When BaPb3S4 (Cmmm) (+1.6% uniaxial strain along [010]) is calculated with DFT-r2SCAN, the longest distance from Pb to its first shell of neighbours is 3.092 Å and the mean transverse strain is -0.194 %.